## C₁₃H₂₃ClO (space group No. 4)
r2SCAN+rVV10 results
energy above hull (E_hull): 74 meV atom⁻¹
cohesive energy: 4.38 eV atom⁻¹
mass per unit volume: 1.28 g/cc